Calculated properties

crystal, space group, experiment, functional, vibrational entropy (50 K) [J/(mol K)], vibrational entropy (100 K) [J/(mol K)], vibrational entropy (200 K) [J/(mol K)], vibrational entropy (298 K) [J/(mol K)], vibrational entropy (600 K) [J/(mol K)], vibrational entropy (1000 K) [J/(mol K)]
trigonal Mg3O14P2Pb3Te, P321, -, DFT-r2SCAN, 78, 186, 370, 518, 846, 1118
zabuyelite (dilithium carbonate) (Li2CO3), -, "standard entropy 90.34 J/(mol K) (monoclinic, 298 K)", DFT-r2SCAN, 4.2, 18.6, 54.0, 85.8, 162.0, 229.2